When O vacancy in SrLaAlO4 in I4mm is calculated with r2SCAN, against HSE06's band edges, the depth of the V_O donor level below the conduction band edge is 0.67 eV.